Simulation summary

- SrCd2PtPb (space group #107), in the SrMg2PtPb lattice: DFT-r2SCAN lowest optical-branch frequency at the BZ center (negative for an imaginary mode) 35.74 cm^-1
- ordered SnS1.5Se0.5 (space group #2), under biaxial strain of -0.8% in the (100) plane: r2SCAN+D3(BJ) lowest optical-branch frequency at the BZ center (negative for an imaginary mode) 69.62 cm^-1
- Cu2In (space group #63), (001)-plane biaxial strain: +1.5%, cell clamped out of plane: DFT-HSE06 lowest optical-branch frequency at the BZ center (negative for an imaginary mode) 64.44 cm^-1
- PtAg2CuAl4 (space group #156): DFT-r2SCAN lowest optical-branch frequency at the BZ center (negative for an imaginary mode) 27.14 cm^-1